Computed values

| formula | space group | case | functional | remark | result |
|---|---|---|---|---|---|
| rhombohedral Pb3Li8 | R-3m | hole-type charge carriers | HSE06 + SOC | - | Seebeck coefficient (1e+18 cm⁻³ doping, 300 K) 1 μV K⁻¹; Seebeck coefficient (1e+19 cm⁻³ doping, 300 K) 1 μV K⁻¹; Seebeck coefficient (1e+20 cm⁻³ doping, 300 K) 1 μV K⁻¹ |
| fcc scandium(III) hydride | - | mobile electrons | r2SCAN + SOC | The undoped crystal's own electrons and holes change the coefficient by 10 μV/K or more up to 10²¹ per cm³ at 300 K, up to 10²¹ at 600 K and up to 10²¹ at 900 K, and the second set's often at heavier doping and lower temperature too. Those values hang on the overlap, and on giving electrons and holes the same relaxation time. r2SCAN can close a real gap. HSE06 gives these bands no gap | Seebeck coefficient (1e+18 cm⁻³ doping, 300 K) -7 μV K⁻¹; Seebeck coefficient (1e+19 cm⁻³ doping, 300 K) -7 μV K⁻¹; Seebeck coefficient (1e+20 cm⁻³ doping, 300 K) -8 μV K⁻¹; Seebeck coefficient (1e+21 cm⁻³ doping, 300 K) -10 μV K⁻¹ |